Task: estimate the r2SCAN+rVV10 result for SrEuAuSb (strontium europium gold antimonide) (space group F-43m).
Answer: Bader partial charge averaged over Sr sites 1.38 e, Bader partial charge averaged over Eu sites 1.31 e, Bader partial charge averaged over Au sites -1.14 e and Bader partial charge averaged over Sb sites -1.55 e